DFT results

* orthorhombic BiSbSe3 [Pnma], Sb on Bi's site: DD-RSH-CAM (remark: further charges may be stable) (2+/0) defect level above the top of the valence band 0.35 eV, (2+/0) defect level below the bottom of the conduction band 0.92 eV
* Ag2GaAlS4 [I-4], Ag on Ga's site: HSE06 (1+/0) defect level above the top of the valence band 0.12 eV, (1+/0) defect level below the bottom of the conduction band 2.59 eV, (0/1-) defect level above the top of the valence band 0.75 eV, (0/1-) defect level below the bottom of the conduction band 1.96 eV, (1-/2-) defect level above the top of the valence band 1.38 eV, (1-/2-) defect level below the bottom of the conduction band 1.33 eV
* BaWO4 [P21/c], F on O's site, site 4e at 0.14 0.75 0.71: r2SCAN with HSE06 band edges (remark: further charges may be stable) (1+/0) defect level above the top of the valence band 3.82 eV
* Zr2Se3S [Pmn21], S vacancy: r2SCAN+rVV10 with HSE06 band edges (remark: further charges may be stable) (2+/1+) defect level above the top of the valence band 0.85 eV, (2+/1+) defect level below the bottom of the conduction band 0.33 eV
* cubic indium phosphide [F4̄3m], complex of a Zn-for-In substitution and a Mg-for-In substitution: HSE06 (0/2-) defect level above the top of the valence band 0.17 eV, (0/2-) defect level below the bottom of the conduction band 1.18 eV
* Ba₃SnTeS₄ [Cmcm], interstitial H: HSE06 (1+/1-) defect level above the top of the valence band 1.63 eV, (1+/1-) defect level below the bottom of the conduction band 1.13 eV
* diamond-cubic germanium, complex of a substitutional Sb atom and a substitutional As atom: r²SCAN (2+/0) defect level above the top of the valence band 0.28 eV
* SrIn2S4 [Fddd], Sr on In's site, site 32h at 0.09 0 0.95: r2SCAN+rVV10 with HSE06 band edges (remark: further charges may be stable) (0/1-) defect level above the top of the valence band 1.02 eV, (0/1-) defect level below the bottom of the conduction band 2.20 eV
* copper magnesium aluminum selenide CuMg₂AlSe₄ [I4̄2m], antisite Cu on the Mg sublattice: HSE06 (1+/0) defect level above the top of the valence band 0.05 eV, (1+/0) defect level below the bottom of the conduction band 2.67 eV, (0/1-) defect level above the top of the valence band 0.76 eV, (0/1-) defect level below the bottom of the conduction band 1.96 eV
* alpha-BaHf(PO₄)₂, interstitial Ba: HSE06 (remark: further charges may be stable) (2+/1+) defect level above the top of the valence band 6.13 eV, (2+/1+) defect level below the bottom of the conduction band 0.70 eV, (1+/0) defect level above the top of the valence band 6.36 eV, (1+/0) defect level below the bottom of the conduction band 0.46 eV
* SrSnO₃ (strontium stannate) [Cmcm], Nd-for-Sr substitution: HSE06 (remark: 4f levels left out) (1+/0) defect level above the top of the valence band 4.09 eV, (1+/0) defect level below the bottom of the conduction band 0.03 eV
* beta-RbNdMo₂O₈, interstitial O: r2SCAN with HSE06 band edges (remark: 4f levels left out) (2+/1+) defect level above the top of the valence band 1.04 eV, (2+/1+) defect level below the bottom of the conduction band 4.09 eV, (1+/0) defect level above the top of the valence band 1.42 eV, (1+/0) defect level below the bottom of the conduction band 3.71 eV, (0/2-) defect level above the top of the valence band 3.08 eV, (0/2-) defect level below the bottom of the conduction band 2.05 eV
* AgIn₃P₂Te₂ [P4̄m2], Ag vacancy: r2SCAN+rVV10 with HSE06 band edges (0/1-) defect level above the top of the valence band 0.05 eV, (0/1-) defect level below the bottom of the conduction band 0.68 eV
* bismuth magnesium vanadium oxide BiMgVO₅ [P2₁/c], Pm-for-Bi substitution: HSE06 (remark: 4f levels left out) (2+/0) defect level above the top of the valence band 0.49 eV, (2+/0) defect level below the bottom of the conduction band 3.91 eV
* ZnInGaO₄ (indium gallium zinc oxide) [Cmcm], Li-for-Zn substitution: DD-RSH-CAM (0/1-) defect level above the top of the valence band 2.14 eV, (0/1-) defect level below the bottom of the conduction band 1.93 eV
* Cu₂AlBSe₄ [I4̄], Si-for-B substitution: HSE06 (1+/1-) defect level above the top of the valence band 1.80 eV, (1+/1-) defect level below the bottom of the conduction band 0.83 eV